{"compound": "MnC6O6N2H6S2F6", "space_group": "P-1", "method": "r2SCAN+U+rVV10", "site moments (Mn) [μB]": 4.28}
{"compound": "CoFeAm2O6", "space_group": "P21/c", "method": "r2SCAN+U", "site moments (Co) [μB]": -0.13, "site moments (Fe) [μB]": -3.89, "site moments (Am) [μB]": 5.41}
{"compound": "Cs2NbF6", "space_group": "Cmcm", "method": "r2SCAN", "site moments (Nb) [μB]": 0.45}